Computed values

| Formula | Space group | Theory | Result |
|---|---|---|---|
| copper(I) cyanide (CuCN) | #186 | HSE06 | conventional cell volume (6 atoms) 75.36 Å³ |
| Ba2 F6 Ni1 | #64 | r2SCAN+U | unit cell volume 634.7 Å³; number of atoms in the cell 36; volume per atom 17.63 Å³ |
| B2 La1 O6 Sc1 | #148 | r2SCAN | unit cell volume (hexagonal axes, Z = 3) 355.3 Å³; volume per atom 11.84 Å³ |
| Na1 O1 Rb1 | #129 | r2SCAN+rVV10 | volume of the unit cell (6 atoms) 104.5 Å³; volume per atom 17.41 Å³ |
| Sb2 Se2 Te1 | #166 | r2SCAN+D4 | unit cell volume (hexagonal axes, Z = 3) 437.4 Å³; volume per atom 29.16 Å³ |
| Mg1 Pb2 Se4 Zn1 | #6 | HSE06 | volume of the unit cell 250.1 Å³; number of formula units Z 1 |
| AlSnTaO6 | Pnc2 | r2SCAN+rVV10 | conventional cell volume (36 atoms) 382.3 Å³ |
| Ba2 O5 Sc2 | #12 | MACE-MPA-0 (machine-learned potential) | conventional cell volume 309.0 Å³; number of formula units Z 2 |
| Au2 Hf1 S4 Zn1 | #121 | PET-MAD-S 1.6 (machine-learned potential) | cell volume 355.0 Å³; number of formula units Z 2 |
| Nb1 Re2 Ta2 W4 | #139 | r2SCAN | volume of the unit cell (18 atoms) 292.5 Å³; volume per atom 16.25 Å³ |
| Ge3 Sn1 | #115 | r2SCAN | unit cell volume 103.1 Å³; number of formula units Z 1 |
| Co1 Nb1 Pd2 Si4 | #6 | PBEsol | conventional cell volume 110.1 Å³; number of formula units Z 1; volume per atom 13.76 Å³ |
| C3 Mo2 Si1 Zr2 | #186 | PET-MAD-S 1.6 (machine-learned potential) | unit cell volume 207.1 Å³; number of formula units Z 2 |
| Mo1 P2 Ru3 | #26 | r2SCAN | unit-cell volume (12 atoms) 159.4 Å³ |
| Cd1 Mg1 S1 Te1 | #119 | r2SCAN | unit cell volume 373.6 Å³; number of atoms in the cell 16 |
| SnSi7 | P-43m | PBE | unit-cell volume 176.9 Å³; number of atoms in the cell 8; volume per atom 22.11 Å³ |